1. monoclinic HfO2, Sr-for-Hf substitution paired with a Mg-for-Hf substitution (Sr_Hf–Mg_Hf): PBE0 (remark: the host may rearrange around Mg_Hf–Sr_Hf(-2)) pairing energy ((Mg_Hf–Sr_Hf)^2- from Mg_Hf^0 + Sr_Hf^2-, positive = bound) 1.33 eV
2. c-BN, S-for-N substitution paired with a C-for-B substitution (S_N–C_B): PBE0 (remark: C_B–S_N(0) can rearrange into a lower defect; C_B–S_N can rearrange into a lower defect) pairing energy ((C_B–S_N)^0 from C_B^- + S_N^+, positive = bound) 1.54 eV
3. wurtzite AlN in P63mc, Ge on Al's site next to Zn on Al's site: HSE06 pairing energy (Fermi energy at the valence band edge, positive = bound) -0.02 eV, pairing energy (Fermi energy at mid-gap, positive = bound) 0.60 eV, pairing energy (Fermi energy at the conduction band edge, positive = bound) -0.23 eV, pairing energy (neutral pair from neutral constituents, positive = bound) 4.94 eV
4. α-quartz SiO2, N-for-O substitution paired with a C-for-Si substitution (N_O–C_Si): HSE06 (remark: the host may rearrange around C_Si–N_O(+1)) pairing energy ((C_Si–N_O)^+ from C_Si^0 + N_O^+, positive = bound) 1.68 eV